According to r²SCAN, filled β-Mn-type Mo3Pt2N has an electronic density of states at the Fermi level N(EF) of 0.22 per eV per atom.
At the r²SCAN+rVV10 with HSE06 band edges level, Pm-3m ErMg(110) on I-42d ZnSnSb2(110) (remark: this method failed a lab check: a barrier's change between two metals on one substrate; 4f levels left out) shows a Schottky barrier to the conduction band of 0.20 eV and a Schottky barrier to the valence band of 0.16 eV.
At the r²SCAN level, W4Cr [I4/m] shows a W 5d partial density of states at the Fermi level per eV per W atom of 0.33 and a Cr 3d partial density of states at the Fermi level per eV per Cr atom of 0.66.
According to r²SCAN, CaScNi2Ga [Imm2, No. 44] has a L* (CIELAB colour) of 78, an a* of 3, a colour coordinate b* of 0.00 and a chroma in the CIE L*a*b* colour space of 3.
At the r²SCAN level, Tb2SnS5 [Pbam, No. 55] (calculated at 300 K) shows a median phonon mean free path for heat conduction of 29 nm, a median group velocity of heat-carrying phonons of 2.5 km s⁻¹ and a median lifetime of the phonons responsible for heat conduction of 12 ps.
According to r²SCAN+rVV10, BiVO4 (010) [Pbcn] with a BN (100) [F-43m] overlayer has an ideal work of separation of 3.24 J m-2, a shortest interfacial contact distance of 1.50 angstrom and an interface dipole barrier of 3.62 eV.
As measured, BaMoO4 (I41/a) has an optical gap of 4.3 eV (scheelite, powder, solid-state synthesis at 900 C, crystallite size 154 nm, UV-Vis absorption). According to GW (G0W0@r²SCAN), scheelite-type barium molybdate [I41/a, No. 88] has a calculated band gap of 6.61 eV.
At the GGA-PBEsol level, NbB4 [P63/mmc, No. 194] shows a density of states within about 0.2 eV of the Fermi energy of 0.295 states/eV per atom.
At the MACE-MPA-0 (machine-learned potential) level, La8Co3Pd [R-3m, No. 166] shows a VRH shear modulus G of 11.51 GPa, a Young's modulus (Voigt–Reuss–Hill average) of 30.58 GPa, a stiffness matrix element C11 of 53.71 GPa, a stiffness matrix element C12 of 28.38 GPa, a stiffness matrix element C13 of 21.75 GPa and a stiffness matrix element C33 of 31.26 GPa.
At the r²SCAN level, LaNiPdAl [P-3m1] shows a mean atoms-in-molecules (AIM) charge on La of 1.46 e, a mean atoms-in-molecules (AIM) charge on Ni of -1.29 e, a mean atoms-in-molecules (AIM) charge on Pd of -1.51 e and a mean atoms-in-molecules (AIM) charge on Al of 1.35 e.
According to r²SCAN, CuTi2O5 [C2/c, No. 15] has a C44 of 74.4 GPa, a C55 of 74.3 GPa, a C66 of 55.7 GPa, a C15 of -17.6 GPa, a C25 of 9.1 GPa and a C35 of -37.1 GPa.
At the r²SCAN level, MgSn(CO3)2 [R-3] shows an energy above hull (E_hull) of 101 meV atom⁻¹, a cohesive energy of the solid of 5.49 eV atom⁻¹, a density ρ of 3.83 g cm⁻³ and a formation enthalpy with spin-orbit coupling of -1.766 eV atom⁻¹.
At the WC level, IrCu3 [I4/mmm, No. 139] shows a density of states within about 0.2 eV of the Fermi energy of 0.807 states/eV per atom and a mean Fermi velocity ⟨vF⟩ of 2.376 10⁵ m/s.
According to r²SCAN+rVV10, Au2HgZn2 [I4/mmm, No. 139] has a total magnetic moment per atom of 0.00 μ_B/atom.
At the TM level, a neutral iridium vacancy defect (VIr) (next to 2 Fe, 8 Ir and 2 Pt) in FeIr6Pt [P4/mmm, No. 123] (supercell size: 32 atoms) shows a density of states within about 0.4 eV of the Fermi energy of 1.105 states/eV per atom, an electron spin polarization in an energy window around EF of 15.22 % and a maximum site-projected spin moment of 2.638 μ_B.
At the HSE level, LaAg3S3 [R-3, No. 148] shows a calculated band gap of 2.25 eV.
According to r²SCAN, electron self-trapping in Ba3(BO3)As [P63/mmc, No. 194] (remark: no self-trapped carrier was found) has a self-trapping energy EST of 0.00 eV.
At the r²SCAN+rVV10 level, GeAsTe3 [P21/m] (at 300 K) shows a median phonon group velocity (heat-carrying modes, κ_max direction) of 1.2 km s⁻¹ and a median τph (heat carriers, highest-κ direction) of 3.2 ps.
According to r²SCAN with HSE06 band edges, oxygen-site fluorine (FO) in LiScO2 (lithium scandate) [I41/amd, No. 141] (Δμ at the growth limit of lowest defect ΔHf) (remark: further charges may be stable) has a formation energy E_f of the defect with charge +1 for a Fermi level at the top of the valence band of -4.13 eV and a formation energy E_f of the defect with charge 0 for a Fermi level at the top of the valence band of 1.22 eV.
According to r²SCAN, Zr3PtCu2Al3 [P-62m, No. 189] has a C11 of 232 GPa, a C12 of 81.8 GPa, a C13 of 107 GPa, a C33 of 223 GPa and a C44 of 106 GPa.
According to r²SCAN, Hf6P2N [C2/m, No. 12] has an elongation of the Wulff shape of 1.09, a flatness of the Wulff construction of 1.08, a fraction of the Wulff shape covered by the predominant {hkl} family of 36 %, an area-averaged γ of the equilibrium crystal shape (ECS) of 1.94 J m-2, a formation energy of a 5 nm nanoparticle of -0.912 eV atom⁻¹ and a sphericity of the Wulff shape of 0.93.
According to r²SCAN+D3(BJ), an atomically thin sheet of HfZr2S6 [R-3, No. 148] (1 ML) has a cleaving energy of 0.33 J m-2.
According to GGA-PBEsol, Nb2Co2SiGe [P-4m2, No. 115] has a Debye temperature from elastic constants of 515.0 K.
According to r²SCAN, YRh2Sn [I4/mmm] (+4.5% shear strain between [110] and [001]) (remark: without LO-TO splitting) has a maximum zone-center phonon frequency (no LO-TO splitting) of 211 cm-1.
According to r²SCAN, V6RhAu [Pm-3, No. 200] has a logarithmic volume derivative of the magnetic moment of 6.43 and a bulk modulus B of 192 GPa.
At the r²SCAN level, BaPt2Zn3 [P6/mmm, No. 191] shows an electronic density of states at the Fermi level N(EF) of 0.33 per eV per atom.
At the perturbation theory (r²SCAN) level, ZrI2 (zirconium diiodide) [P63/mmc, No. 194] (temperature: 600, bands: hse06, carriers: holes, doping: 19) shows an electronic dielectric constant supplied to AMSET of 11.5.
According to HSE06 + SOC, Lu2Ta2O7 [Fd-3m, No. 227] has a Seebeck coefficient at zero doping and 300 K with 1/τ(E) ∝ DOS(E) of 87 μV K⁻¹, a Seebeck coefficient at zero doping and 600 K with 1/τ(E) ∝ DOS(E) of 109 μV K⁻¹ and a Seebeck coefficient at zero doping and 900 K with 1/τ(E) ∝ DOS(E) of 98 μV K⁻¹.
Measurements on FeNi3 (Pm-3m) find a saturation moment per atom of 1.2 μB (Cu3Au type, 0 K, ordered state). According to LDA, L12 FeNi3 [Pm-3m] has a total magnetic moment per atom of 1.15 μ_B/atom.
According to revTPSS, Ba2CaMgCd2Sb2As2 [Cm, No. 8] (remark: doubtful: it includes the strain energy of another functional's geometry) has an E_f of -0.83 eV atom⁻¹.
At the evGW0@r²SCAN level, BaCu2HfS4 [I222] (+1.2% uniaxial strain along [100]) shows a calculated band gap of 2.27 eV.
According to r²SCAN, NaRuO3 [Cmcm] has a volume per atom of 11.0 A^3/atom.